Calculated properties

When BaCaSi (P-62m) is calculated with r²SCAN, the density of states at the Fermi level is 0.014 per eV per atom. We ran r²SCAN on tetragonal SnTiSc$_2$N (P4/mmm) and found that its DOS at the Fermi level (SOC included) is 0.44 per eV per atom. We ran HSE on hexagonal Sc$_2$CSb (P6$_3$/mmc) and found that its mean atomic volume is 17.9 Å3/atom. We ran r²SCAN on La3HfN4 (Pmn21) and found that its hafnium electric field gradient (V$_{zz}$) is 17.3 ×10²¹ V/m², its Hf quadrupolar asymmetry parameter η$_Q$ is 0.11, its magnitude of the Hf quadrupole coupling constant is 1410 MHz and its highest nuclear quadrupole resonance frequency of hafnium is 302 MHz. When monoclinic RbSb$_2$ (C2/m) is calculated with r2SCAN+SOC (remark: The undoped crystal's own electrons and holes change the coefficient by 10 μV/K or more up to 10¹⁸ per cm³ at 600 K and up to 10¹⁹ at 900 K, and the second set's often at heavier doping and lower temperature too. Those values, of which some even have their sign reversed, hang on the gap, and on giving electrons and holes the same relaxation time. r2SCAN usually makes a gap too narrow. HSE06 gives these bands a gap of 0.83 eV), the carrier concentration n = p in the undoped material at room temperature is 1e+14 per cm³, the carrier concentration n = p in the undoped material at 600 K is 1.5e+17 per cm³ and the carrier concentration n = p in the undoped material at 900 K is 2.6e+18 per cm³. When hexagonal SnTe$_2$ (P6$_3$mc) ((0001) in-plane biaxial strain of -2%) is calculated with LDA (remark: doubtful: it relaxed to a cell whose proportions differ from the given one's by over 8%), the calculated band gap E$_g$ is 0.00 eV. When a sheet of CuCl$_2$ is calculated with HSE03, the magnetization M is 0.33 Bohr magnetons per atom. When hexagonal MoVSi (P$\bar{6}$2m) is calculated with r²SCAN, the ΔE$_f$ is -0.43 eV atom⁻¹. When tetragonal GaLi$_2$BO$_4$ (I$\bar{4}$) is calculated with r²SCAN, the magnitude of the B quadrupole coupling constant is 0.025 MHz, the highest nuclear quadrupole resonance frequency of boron is 0.012 MHz, the oxygen electric field gradient (V$_{zz}$) is 8.10 ×10²¹ V/m², the O quadrupolar asymmetry parameter η$_Q$ is 0.69, the magnitude of the O quadrupole coupling constant is 5.02 MHz and the highest nuclear quadrupole resonance frequency of oxygen is 1.40 MHz. We ran a learned potential, in random cells that it relaxed and DFT didn't on cubic CuMn$_2$Ti$_3$O (Fd$\bar{3}$m) (pair: Cu Mn) and found that its MLIP ordering energy (MLIP-relaxed cells, no DFT relaxation) is -73 meV atom⁻¹. We ran HSE on orthorhombic La$_3$GeS$_2$(0 1 0) surface (Immm) (film thickness 8.9 Å) and found that its work function Φ is 2.69 eV. When orthorhombic BiAgTe$_2$ (Pnma) is calculated with r2SCAN+rVV10, the VBM-referenced center of mass of the occupied Te 5s partial DOS is -10.81 eV, the 5p orbital population per Te atom (occupied states) is 4.5 and the VBM-referenced center of mass of the occupied Te 5p partial DOS is -2.29 eV.